1. BaHfTeSe2 (space group Pnma): r2SCAN+rVV10 lowest optic-mode frequency ω_opt,min 26 cm⁻¹, highest optical phonon frequency for q → 0 including the nonanalytic term 245 cm⁻¹
2. BiTeCl (space group P63mc, hexagonal): r2SCAN+D4 lowest optic-mode frequency ω_opt,min 18 cm⁻¹, highest optical phonon frequency for q → 0 including the nonanalytic term 194 cm⁻¹, total width of the hyperbolic bands 92 cm⁻¹, lowest IR-active phonon frequency 89 cm⁻¹
3. HgBaO2 (space group R-3m, rhombohedral): r2SCAN+rVV10 lowest optic-mode frequency ω_opt,min 79 cm⁻¹, highest optical phonon frequency for q → 0 including the nonanalytic term 714 cm⁻¹, total width of the hyperbolic bands 232 cm⁻¹
4. In5TlS6 (space group P21/m, monoclinic): r2SCAN+rVV10 lowest optic-mode frequency ω_opt,min 21 cm⁻¹, highest optical phonon frequency for q → 0 including the nonanalytic term 331 cm⁻¹
5. SnCs2GeCl6 (space group R3m, rhombohedral): r2SCAN+rVV10 lowest optic-mode frequency ω_opt,min -26 cm⁻¹, highest optical phonon frequency for q → 0 including the nonanalytic term 287 cm⁻¹
6. SrTl3Cl5 (space group Cm, monoclinic): r2SCAN+rVV10 lowest optic-mode frequency ω_opt,min 31 cm⁻¹, phonon ω_max 211 cm⁻¹
7. BiCa2TlTe4 (space group Cmmm, orthorhombic): r2SCAN+rVV10 lowest optic-mode frequency ω_opt,min 38 cm⁻¹, highest optical phonon frequency for q → 0 including the nonanalytic term 189 cm⁻¹
8. HfSe2Cl2 (space group C2/m): r2SCAN+rVV10 lowest optic-mode frequency ω_opt,min 64 cm⁻¹, highest optical phonon frequency for q → 0 including the nonanalytic term 317 cm⁻¹
9. In2S3 (space group Pbcn): r2SCAN+rVV10 lowest optic-mode frequency ω_opt,min 60 cm⁻¹, highest optical phonon frequency for q → 0 including the nonanalytic term 366 cm⁻¹
10. HfClF3 (space group P21/m): r2SCAN+rVV10 lowest optic-mode frequency ω_opt,min 59 cm⁻¹, highest optical phonon frequency for q → 0 including the nonanalytic term 560 cm⁻¹, total width of the hyperbolic bands 308 cm⁻¹, lowest IR-active phonon frequency 89 cm⁻¹
11. GaNaTeS (space group Cc, monoclinic): r2SCAN+rVV10 lowest optic-mode frequency ω_opt,min 65 cm⁻¹, highest optical phonon frequency for q → 0 including the nonanalytic term 362 cm⁻¹, in-phase vibration frequency of Na and its periodic replicas 132 cm⁻¹
12. Ba2BN2Cl (space group R-3m): r2SCAN+rVV10 lowest optic-mode frequency ω_opt,min 41 cm⁻¹, highest optical phonon frequency for q → 0 including the nonanalytic term 1792 cm⁻¹, total width of the hyperbolic bands 225 cm⁻¹
13. NbOCl2 (space group C2): r2SCAN+rVV10 lowest optic-mode frequency ω_opt,min 101 cm⁻¹, highest optical phonon frequency for q → 0 including the nonanalytic term 883 cm⁻¹